formula	space group	case	experiment	theory	result
(1 1 0) AgIn2Sc3 surface	P4/mmm	film 9.5 angstroms in thickness	-	r2SCAN+SOC	surface energy 1.13 J/m2
Mg14O16TiV	P4/mmm	-	-	r2SCAN+U	quadrupole coupling size (V) 0.759 MHz; highest NQR line (V) 0.163 MHz
h-boron nitride	P6_3/mmc	(Al(B)–C(N)) defect complex	-	PBE0	binding energy (positive if they attract) (Al_B(0) + C_N(+1) → Al_B–C_N(+1)) 0.59 eV; binding energy (positive if they attract) (Al_B(0) + C_N(0) → Al_B–C_N(0)) -0.21 eV; binding energy (positive if they attract) (Al_B(0) + C_N(-1) → Al_B–C_N(-1)) -0.34 eV
chalcopyrite silver aluminum disulfide	-	at a pressure of 1 GPa	AgAlS2 (chalcopyrite, I-42d) at ambient pressure: refractive index = 2.3	r2SCAN	lowest optical phonon at the zone centre (negative if imaginary) 34.72 cm⁻¹; mean electronic relative permittivity 5.290; long-wavelength refractive index (mean over directions) 2.300; birefringence (extraordinary less ordinary index) -0.079
CaWO4 (001) covered by Cu (111)	-	-	-	r2SCAN+rVV10 with HSE06 band edges	electron barrier 1.26 eV
theta-aluminium oxide	-	-	Al2O3 (phase not stated): refractive index = 1.76 (at 500 nm, bulk), size of the birefringence = 0.008; Al2O3 (sapphire, R-3c): electronic permittivity = 3.071 (single crystal, extrapolated from visible refractive index, refractive index dispersion)	HSE06	electronic permittivity 2.94; refractive index 1.71; birefringence 0.012; reflectance below the gap 0.069; electronic polarisability 4.39 Å³ per formula unit
Chevrel-type CdMo6S8	-	-	-	r2SCAN	mean Bader basin volume (Cd) 19.3 Å³; mean Bader basin volume (Mo) 13.2 Å³; mean Bader basin volume (S) 22.4 Å³
F5InZr	C2/c	-	-	HSE06	calculated least direct gap 4.31 eV; calculated band gap with spin-orbit coupling 4.29 eV